With optB88-vdW, we obtain for Au2SnSrZn [I-4m2] a DOS within ~0.4 eV of EF of 0.455 states/eV per atom.

With PBEsol, we obtain for GePt3Y [P4mm] a lowest ω_opt(Γ) (< 0 if imaginary) of 84.52 cm^-1, a basal-plane ρe-ph at room temperature of 20.83 μΩ-cm, a c-axis electron-phonon resistivity at room temperature of 13.51 μΩ-cm, a λep of 0.338 and an electron mean free path (EMFP) at room temperature of 8.663 nm.

With r2SCAN, we obtain for Ge2NRu2Sr2 [C2/m] a shear modulus of 40.4 GPa, a modulus of elasticity in tension of 102 GPa, a Poisson's ratio ν of 0.26, a crystallographic density Dx of 6.32 g/cc, a bulk modulus (K) of 69.7 GPa and a universal elastic anisotropy index of 1.2.

Calculations on BGeLaO5 stillwellite [P31] (evaluated at temperature T = 300 K) with r2SCAN yield a median mean free path of heat-carrying phonons of 31 nm, a median phonon group velocity (heat-carrying modes) of 3.1 km s⁻¹ and a median heat-carrier lifetime of 9.0 ps.

With r2SCAN with HSE06 band edges, we obtain for a vacancy on the Cd sublattice (V_Cd) in Ag2CdGa2S8Zn3 [P1] (growth conditions most conducive to defect formation) (remark: further charges may be stable) a formation energy E_f of the defect with charge +2 for a Fermi level at the top of the valence band of 1.58 eV, a formation energy E_f of the defect with charge 0 for a Fermi level at the top of the valence band of 2.41 eV, a formation energy E_f of the defect with charge -1 for a Fermi level at the top of the valence band of 2.82 eV and a formation energy E_f of the defect with charge -2 for a Fermi level at the top of the valence band of 3.87 eV.

With PBEsol, we obtain for AgCu2Ni [P2/m] a mean interatomic distance between copper and its 12 nearest neighbouring atoms of 2.609 angstrom and a mean interatomic distance between silver and its 12 nearest neighbouring atoms of 2.603 angstrom.

Calculations on Ge8Ni5Sc9 [Immm] with r2SCAN yield a number of electrons in occupied 4p states per Ge atom of 3.3 and a Ge 4p-band center vs. EF (occupied states) of -3.08 eV.

With r2SCAN, we obtain for MoO12Y6 [R-3] an αV/3 at 100 K of 4.2 10⁻⁶/K, an αV/3 at 200 K of 7.3 10⁻⁶/K, an αV/3 at room temperature of 8.7 10⁻⁶/K, an αV/3 at 400 K of 9.4 10⁻⁶/K, an αV/3 at 500 K of 9.8 10⁻⁶/K and an αV/3 at 700 K of 10.1 10⁻⁶/K.